Computed values

ZnGa2Se4 in C2 by GGA-PBEsol -> unit cell volume (14 atoms) 330.7 Å³
NbS$_2$Cl$_2$ in #12 by rev-vdW-DF2 -> cell volume V 434.7 Å³, number of atoms in the cell 20, volume per atom 21.74 Å³
lanthanum iron aluminum oxide (LaFeAl$_2$O$_6$) in #225 by GGA-PBEsol (remark: not the ground state) -> conventional cell volume (Z = 4) 406.0 Å³
cesium barium zinc antimonide (CsBaZn$_2$Sb$_4$) in #99 by r2SCAN+rVV10 -> conventional cell volume 256.2 Å³, number of atoms in the cell 8
ScTi2O5 in C2/c by r²SCAN -> volume of the unit cell (32 atoms) 355.8 Å³
fcc iridium in #225 by r²SCAN -> unit cell volume (4 atoms) 57.22 Å³
3R-NbS2 in R3m by LDA -> cell volume (hexagonal axes, 9 atoms) 162.1 Å³
Hf2VIn in P4/mmm by SevenNet-l3i5 (machine-learned potential) (remark: doubtful: it relaxed to a cell whose proportions differ from the given one's by over 8%) -> unit cell volume (Z = 1) 78.35 Å³
CsRh3Bi5 in P6/mmm by r²SCAN -> unit-cell volume 279.9 Å³, number of atoms in the cell 9
thallium aluminum bromide (Tl$_3$AlBr$_6$) in #36 by r2SCAN+rVV10 -> unit cell volume 1464 Å³, number of atoms in the cell 40
tantalum tungsten nitride (TaWN) in #129 by GGA-PBEsol -> unit-cell volume (6 atoms) 73.71 Å³
IrCu intermetallic in #99 by HSE12 -> cell volume V 78.38 Å³, number of atoms in the cell 6
LiYbCd in P-6m2 by SevenNet-l3i5 (machine-learned potential) -> volume of the conventional unit cell 234.2 Å³, number of formula units Z 3, volume per atom 26.03 Å³
GdCl3 in P63/m by r²SCAN -> unit-cell volume (Z = 2) 196.4 Å³
Mg$_2$CoSn intermetallic in #194 by HSE12s -> cell volume V 141.4 Å³, number of formula units Z 2
Ti$_2$AlRh intermetallic in #123 by N12 -> unit cell volume (Z = 1) 59.28 Å³
strontium gallium hafnium oxide (Sr$_3$Ga$_2$HfO$_8$) in #164 by r²SCAN -> cell volume V 200.5 Å³, number of atoms in the cell 14
LaAg$_2$Al$_2$ intermetallic in #139 by r2SCAN+D3(BJ)+SOC -> volume of the conventional unit cell 210.9 Å³, number of formula units Z 2
Mn$_2$Mo intermetallic in #69 by GGA-PBEsol -> cell volume 148.4 Å³, number of formula units Z 4
Ag4Si in Im-3m by HSE06 -> unit-cell volume (Z = 2) 205.0 Å³
rutile SnO2 in P42/mnm by GGA-PBEsol -> cell volume 73.28 Å³, number of formula units Z 2
Ta$_2$VRe intermetallic in #123 by r²SCAN -> unit cell volume (Z = 1) 63.96 Å³, volume per atom 15.99 Å³
hafnium zirconium titanium silicide (HfZrTi$_2$Si$_4$) in #6 by GGA-PBE -> cell volume (8 atoms) 130.9 Å³
K4LaBi3S8 in R-3m by r2SCAN+rVV10 -> unit-cell volume (hexagonal axes, Z = 3) 1294 Å³